Simulation summary

Q: What does PBE+U give for NaAgMnO₂ (space group Cccm, orthorhombic)?
A: The net moment per formula unit is 0.00 μB.

Q: What does r2SCAN give for KDyTe₂ (space group R3̄m, rhombohedral) (remark: other calculations of this phase find no net moment)?
A: The total magnetic moment is 4.91 μB per formula unit.

Task: estimate the r²SCAN+D4 result for BiIrBr (space group P3̄m1, trigonal).
Answer: total spin moment per formula unit 0.00 μB

Task: estimate the r2SCAN result for Ti₂CrCoPt₂Al₂ (space group P4mm, tetragonal) (remark: doubtful; another spin order may be lower).
Answer: net moment 1.19 μB/formula unit

Q: What does RPBE give for PtNi₄ (space group C2/m, monoclinic) (remark: another spin order may be lower)?
A: The total magnetization per formula unit is 3.00 Bohr magnetons.

Task: estimate the r2SCAN result for NaPd₃Pb₅ (space group P6/mmm, hexagonal).
Answer: total magnetic moment 0.00 μB per formula unit

Q: What does r2SCAN give for Sc₃Be₄Ge₄ (space group P3̄m1, trigonal)?
A: The total magnetic moment is 0.00 μB/formula unit.

Task: estimate the r2SCAN result for Pd₅Be₄P (space group Amm2, orthorhombic).
Answer: total magnetization per formula unit 0.00 Bohr magnetons